compound	space group	case	experiment	method	remark	result
HfZrPt2Pd4	P4/mmm	-	-	WC	-	theoretical band gap 0.00 eV
monoclinic CdBiS$_{2}$Cl	C2/m	-	-	r2SCAN+D3(BJ)	-	theoretical band gap 2.19 eV
wurtzite AlN	P63mc	Sc on Al's site next to a vacancy of Al	-	HSE06	Sc_Al–v_Al can rearrange into a lower defect; another spin is within 0.1 eV	M$_{tot}$ (q = +1) 2 μB; M$_{tot}$ (q = 0) 3 μB
As$_{5}$P	-	ultrathin sheet, strained +3% along both in-plane axes	-	LDA	doubtful: the gap is so narrow that the bands may be inverted	electron band mass 0.07 m0
tetragonal V$_{2}$Ni$_{9}$Sn	P4/mmm	-	-	r2SCAN	-	average spin moment m$_{s}$ per V site including the moments it induces 0.77 μB
AlO(OH)	Pmn21	-	AlO(OH) (boehmite, Cmcm): formation enthalpy -985.3 kJ/mol (298 K)	revPBE	-	formation energy per atom -2.07 eV per atom
tetragonal Nb$_{2}$CoPd	P4/mmm	-	-	r2SCAN	-	shear modulus 68.8 GPa; Young's modulus 184 GPa; lateral contraction ratio ν 0.34; D$_{calc}$ 9.57 g cm⁻³; inverse volume compressibility 192 GPa; universal anisotropy index A^U 1.3
YVF7	P21/c	V and Y on each other's sites, charge: 0	-	r2SCAN+U	-	defect formation energy E$_{form}$ of a closely spaced antisite pair 2.01 eV
La0.35Y0.65NbO4	C2/c	random alloy	-	r2SCAN	-	volume 12.9 Å^3/atom
Mo$_{2}$AlC MAX phase	P6$_{3}$/mmc	-	-	HSE06	-	volume 13.0 Å^3/atom
orthorhombic La$_{3}$In$_{4}$	Cmcm	-	-	r2SCAN	-	real part of the relative permittivity at 633 nm -0.77; imaginary dielectric function ε$_{2}$(633 nm) 21
orthorhombic SnSiP$_{3}$	Pnma	-	-	r2SCAN	-	elastic stiffness C44 34.5 GPa; elastic stiffness C55 24.3 GPa; elastic stiffness C66 34.9 GPa
hexagonal molybdenum diselenide (MoSe$_{2}$)	P$\bar{6}$m2	-	MoSe2 (2H, P63/mmc): electronic permittivity 17.1 (in the basal plane, infrared reflectivity)	r2SCAN+rVV10 and r2SCAN	-	dominant Raman mode frequency 246 cm^-1; percent area of the most intense Raman band 70; scattering efficiency of the strongest Raman line 1700 ×10⁻⁹ per cm per sr; sum of the scattering efficiencies of all Raman lines 2500 ×10⁻⁹ per cm per sr; ⟨ε$_{∞}$⟩ 11.19
orthorhombic Na$_{2}$Ga$_{2}$GeS$_{6}$	Fdd2	free holes	-	HSE06 + SOC	-	maximum power factor per unit relaxation time (PF/τ) at room temperature 5.0 ×10¹⁰ W/(m K² s); maximum power factor per unit relaxation time (PF/τ) at 600 K 8.8 ×10¹⁰ W/(m K² s); maximum power factor per unit relaxation time (PF/τ) at 900 K 11 ×10¹⁰ W/(m K² s)
cubic Y$_{4}$AsSe$_{3}$	Pm$\bar{3}$m	neutral Se vacancy defect, Se-rich regime	-	r2SCAN	-	formation energy E$_{f}$ 4.35 eV
P-4m2 AlInP2(100) [zincblende (110)] on R3m InSe(0001)	-	-	-	r2SCAN+rVV10	-	separation work 0.210 J m⁻²; shortest interfacial contact distance 3.38 Å; interfacial dipole 0.0648 eV